Formula & Space group & Functional & Remark & Total spin moment [μB/formula unit] \\
\hline
monoclinic Cs$_2$KCr$_3$Te$_6$ & C2/m & DFT (LDA) & another spin order may be lower & 9.0 \\